Computed values

With r²SCAN+U, we obtain for NpRb4F10 [I4/m] a magnitude of the Np spin magnetic moment with spin-orbit coupling of 1.15 Bohr magnetons and a net spin magnetic moment including spin–orbit interaction of 0.90 μB per formula unit.
With r²SCAN+U, we obtain for Bi2CoPtO8 [Cmmm] an E_form of -0.98 eV/atom.
With DFT-r2SCAN, we obtain for Cu70Zr18Si12 glass (at.%) (remark: a learned potential made the glass) a harmonic phonon specific heat at 500 K of 0.379 J/(g K) and a harmonic phonon specific heat at 600 K of 0.381 J/(g K).
With DFT-r2SCAN, we obtain for PtPd14Rh [Amm2] a Rh atomic magnetic moment μ(Rh) of 1.40 Bohr magnetons and a Pt atomic magnetic moment μ(Pt) of 0.58 Bohr magnetons.
Calculations on SiO2 (100) (I-42d) deposited on cubic AlAs (110) with r²SCAN+rVV10 yield a shortest interatomic distance across the interface of 1.73 Å.
Calculations on BaTiAs2O8 [P-3m1] with LDA+U yield a theoretical E_gap of 2.47 eV.
Calculations on ScMg2Pt [Cmcm] with DFT-r2SCAN yield a bulk modulus of 80 GPa.
With r²SCAN+rVV10, we obtain for Bi3La6AsTe2 [C2/m] a volume per atom of 34.3 Å3/atom.
With r²SCAN+rVV10, we obtain for ilmenite-type TlSbO3 a Sb 5p electron count per atom (filled states) of 1.1, an occupied Sb 5p band center relative to the valence band maximum of -5.31 eV, an O 2p electron count per atom (filled states) of 5.0 and an occupied O 2p band center relative to the valence band maximum of -3.31 eV.
Calculations on BeNaRbI4 [P21/m] with r²SCAN+rVV10 yield a Rb 4p electron count per atom (filled states) of 6.0, an occupied Rb 4p band center relative to the valence band maximum of -10.20 eV, an I 5p electron count per atom (filled states) of 5.4 and an occupied I 5p band center relative to the valence band maximum of -1.41 eV.
Calculations on Fe5HfB2 [Immm] with DFT-PBEsol yield a D(E) averaged from about 0.4 eV below to about 0.4 eV above EF of 0.699 states/eV per atom, a spin polarization near the Fermi level of -22.53 % and a maximum site-projected spin moment of 1.863 Bohr magnetons.
With DFT-r2SCAN, we obtain for Pd8La2As [Amm2] a N_5d(EF) of La in states/(eV·La atom) of 0.28, a N_4f(EF) of La in states/(eV·La atom) of 0.046, a N_4d(EF) of Pd in states/(eV·Pd atom) of 0.31, a N_4s(EF) of As in states/(eV·As atom) of 0.033 and a N_4p(EF) of As in states/(eV·As atom) of 0.53.
Calculations on CdCaF4 [P4/mmm] with HSE06+BSE yield an Eb^exc of the direct-exciton ground state of 1.128 eV and a n(589 nm) with excitonic effects of 1.610.
Calculations on YScMo2C3 [Cm] with DFT-r2SCAN yield a principal component of the electric field gradient at the yttrium site of -7.65 ×10²¹ V/m², an asymmetry parameter of the electric field gradient at Y of 0.08, a principal component of the electric field gradient at the scandium site of -3.03 ×10²¹ V/m², an asymmetry parameter of the electric field gradient at Sc of 0.47, an absolute value of eQV_zz/h at the scandium nucleus of 16.1 MHz and a maximum scandium nuclear quadrupole resonance (NQR) frequency of 3.38 MHz.
Calculations on Sb vacancy in IrSbS [Pbca] with r²SCAN with HSE06 band edges (remark: further charges may be stable) yield a zero-phonon energy for hole capture at a centre of charge -1 of 1.11 eV, a lattice relaxation energy for hole capture by the -1 charge state of 0.07 eV, a luminescence band maximum for radiative capture of a hole by the defect with charge -1 of 1.04 eV and a PL band width W(300 K) for hole capture by the -1 state of 0.14 eV.
Calculations on AgAsO4 [C2/c] (temperature: 300 K) with DFT-r2SCAN yield a median mean free path of heat carriers of 42 nm, a median phonon group velocity (heat-carrying modes) of 2.5 km/s and a median phonon scattering time for heat-carrying modes of 16 ps.